H3OCl (R3m) by SevenNet-0+D3(BJ) (machine-learned potential) => unit cell volume (hexagonal axes, Z = 3) 173.9 Å³
CdZnTe2 (P3m1) by PBE => unit cell volume (8 atoms) 262.7 Å³
tetragonal PdS by MACE-MPA-0 (machine-learned potential) => unit cell volume (16 atoms) 288.0 Å³
NiCu3Se2S2 (Cmm2) by HSE06 => unit cell volume (16 atoms) 334.5 Å³
Fe2Zn4O7 (P2_1/m) by r²SCAN+U => unit cell volume (26 atoms) 525.7 Å³, volume per atom 20.22 Å³
ordered Si0.5Ge0.5 (Pm) by PBE => unit cell volume 353.0 Å³, number of atoms in the cell 16
Ga2BN2P (Imm2) by HSE06 => unit cell volume (Z = 2) 138.7 Å³
Mg6ZnIn3 (P21/m) by r²SCAN => unit cell volume (20 atoms) 431.0 Å³, volume per atom 21.55 Å³
HgPbSe2 (Amm2) by rev-vdW-DF2 => unit cell volume (Z = 2) 211.5 Å³
La2Te2S (Cmc21) by r²SCAN+rVV10 => unit cell volume (20 atoms) 663.6 Å³, volume per atom 33.18 Å³
Ga3InP4 (Cm) by GFN1-xTB (tight binding) => unit cell volume 370.8 Å³, number of formula units Z 2
BiAlO3 (P4mm) by PBEsol => unit cell volume (5 atoms) 58.37 Å³
C8H16Br2CuN8O2 (P2_1/c) by r²SCAN+rVV10 => unit cell volume (Z = 2) 760.7 Å³
Co9MoTa2 (R-3m) by PET-OMat-S (machine-learned potential) => unit cell volume (hexagonal axes) 425.8 Å³, number of atoms in the cell 36
As4N3F3 (C2/m) by PBE => unit cell volume 282.2 Å³, number of atoms in the cell 20
ZnZr4Mg (P4/mmm) by LDA => unit cell volume 120.7 Å³, number of formula units Z 1, volume per atom 20.11 Å³
perovskite ScSmO3 by r²SCAN => unit cell volume (Z = 4) 253.6 Å³
SnPb4Te5 (Immm) by r²SCAN => unit cell volume (20 atoms) 687.6 Å³, volume per atom 34.38 Å³
Ga2Sc5N7 (C2/m) by r²SCAN => unit cell volume 304.9 Å³, number of formula units Z 2, volume per atom 10.89 Å³
Ge2SeS (Pmc21) by MACE-MPA-0 (machine-learned potential) => unit cell volume (8 atoms) 191.4 Å³
Zr2O (P42/mnm) by r²SCAN => unit cell volume 96.18 Å³, number of atoms in the cell 6
Co2MgSi (Fm-3m) by PET-OMat-S (machine-learned potential) => unit cell volume (16 atoms) 185.5 Å³, volume per atom 11.59 Å³
PaNiGe (Pnma) by r²SCAN => unit cell volume (12 atoms) 213.4 Å³
Ni2Ag2Cu3Al3 (Cm) by EAM (force field) => unit cell volume 302.0 Å³, number of formula units Z 2
BiNi6Sb (Cmmm) by HSE06 (remark: doubtful: it relaxed to a cell whose proportions differ from the given one's by over 8%) => unit cell volume 207.3 Å³, number of atoms in the cell 16, volume per atom 12.96 Å³
CuSeO4 (Cmcm) by RPBE => unit cell volume (Z = 4) 316.5 Å³, volume per atom 13.19 Å³
Ga4Pt (Fmmm) by PBE => unit cell volume (20 atoms) 388.4 Å³, volume per atom 19.42 Å³
Hf4CP (I4_1md) by PBEsol => unit cell volume (24 atoms) 439.3 Å³
La4Ba2As3N2 (I4/mmm) by r²SCAN+rVV10 => unit cell volume (22 atoms) 616.0 Å³
spinel Sc2ZnS4 by BLYP => unit cell volume (56 atoms) 1226 Å³
ordered Mg0.5Zn0.5O (P3m1) by PET-MAD-S 1.6 (machine-learned potential) => unit cell volume (4 atoms) 47.15 Å³, volume per atom 11.79 Å³
ordered W0.25Mo0.75O3 (Pm) by rVV10 => unit cell volume (16 atoms) 206.3 Å³, volume per atom 12.89 Å³